crystal  symmetry  functional  remark  result
tetragonal CaBeZn2O4  I-42m  r2SCAN+rVV10  doubtful: it relaxed to a cell whose proportions differ from the given one's by over 8%  unit-cell volume 167.9 Å³; number of formula units Z 2; volume per atom 10.49 Å³
orthorhombic Sr2IrRuFe2Sn4  C222  DFT-PBEsol  -  unit-cell volume (20 atoms) 433.3 Å³
BaLaF5  I41md  DFT-r2SCAN  -  unit-cell volume (28 atoms) 425.0 Å³; volume per atom 15.18 Å³
CaNiAlSi2  I-4m2  DFT-r2SCAN  -  unit-cell volume (10 atoms) 164.0 Å³; volume per atom 16.40 Å³
rhombohedral LiScTi2O6  R3  DFT-r2SCAN  -  unit-cell volume (hexagonal axes, Z = 3) 316.2 Å³
monoclinic CsSbF4  C2  DFT-PBEsol  -  unit-cell volume 260.9 Å³; number of formula units Z 2
cubic WRe2Si  Fm-3m  DFT-HSE06  -  unit-cell volume 226.6 Å³; number of atoms in the cell 16
hexagonal C9H14AgN5S3  P6_3/m  r2SCAN+rVV10  -  unit-cell volume (Z = 2) 624.6 Å³
hexagonal Ti6GeSi2  P-62m  DFT-r2SCAN  -  unit-cell volume (Z = 1) 142.7 Å³
rocksalt InN  Fm-3m  DFT-r2SCAN  -  unit-cell volume 100.9 Å³; number of formula units Z 4; volume per atom 12.61 Å³
monoclinic Mg4Ag5Ga2  C2/m  DFT-r2SCAN  -  unit-cell volume 392.3 Å³; number of atoms in the cell 22
Ti2Pt3Ag  P4/mmm  DFT-r2SCAN  -  unit-cell volume (Z = 10) 934.2 Å³; volume per atom 15.57 Å³
rhombohedral Ir4Bi4TeS3  R3  MACE-MPA-0+D3(BJ) (machine-learned potential)  -  unit-cell volume (hexagonal axes) 738.3 Å³; number of atoms in the cell 36; volume per atom 20.51 Å³
CuAu-ordered Ga2PAs  -  DFT-PBEsol  -  unit-cell volume (4 atoms) 85.33 Å³
monoclinic In3GaTeSe2S  P2/m  r2SCAN+D3(BJ)  -  unit-cell volume 464.7 Å³; number of atoms in the cell 16; volume per atom 29.04 Å³
tetragonal Ba3TiO4(O2)  P4/mmm  DFT-r2SCAN  -  unit-cell volume 162.8 Å³; number of atoms in the cell 10; volume per atom 16.28 Å³
tetragonal PbLa4Se3  I4/mmm  r2SCAN+rVV10  -  unit-cell volume (16 atoms) 483.7 Å³
tetragonal ZrBeP  P4/nmm  DFT-PBEsol  -  unit-cell volume (6 atoms) 82.50 Å³; volume per atom 13.75 Å³
orthorhombic LiMgLa2Rh2Si4  C222  rev-vdW-DF2  -  unit-cell volume (Z = 2) 365.3 Å³; volume per atom 18.27 Å³
Al2TeSe  P63mc  PET-MAD-S 1.6+D3(BJ) (machine-learned potential)  -  unit-cell volume 223.1 Å³; number of formula units Z 2
tetragonal BaAlAgGe2  I-4m2  BEEF-vdW  -  unit-cell volume (Z = 2) 236.0 Å³
triclinic SrAgIBr5  P1  PET-OMAD-S (machine-learned potential)  -  unit-cell volume (Z = 1) 291.7 Å³
γ-CuI  F-43m  GFN1-xTB (tight binding)  -  unit-cell volume 237.4 Å³; number of atoms in the cell 8; volume per atom 29.68 Å³
monoclinic Sn3GeO8  P2/m  DFT-PBEsol  -  unit-cell volume 138.0 Å³; number of formula units Z 1
trigonal Cd3Zn3S2Te4  P3m1  HISS  -  unit-cell volume (12 atoms) 340.3 Å³; volume per atom 28.36 Å³
tetragonal AcPaO4  I4_1/a  DFT-r2SCAN  -  unit-cell volume 360.2 Å³; number of atoms in the cell 24
tetragonal Cd4Te2SeS  I-42m  DFT-r2SCAN  -  unit-cell volume (16 atoms) 495.2 Å³
monoclinic Mg2PdGa6  C2/m  DFT-r2SCAN  -  unit-cell volume 315.9 Å³; number of atoms in the cell 18; volume per atom 17.55 Å³
rocksalt GaN  -  DFT-PBE  -  unit-cell volume 77.76 Å³; number of formula units Z 4; volume per atom 9.720 Å³
orthorhombic Mg6InGa2  Immm  DFT-r2SCAN  -  unit-cell volume 769.3 Å³; number of formula units Z 4; volume per atom 21.37 Å³
dhcp Ag  -  PET-OMat-S (machine-learned potential)  -  unit-cell volume (4 atoms) 71.33 Å³; volume per atom 17.83 Å³
cubic Mg4GeSiO8  F-43m  SCAN  -  unit-cell volume 538.5 Å³; number of formula units Z 4